When Ca2PbCl6 in P-31m is calculated with DD-r2SCANH, the calculated direct band gap is 6.441 eV.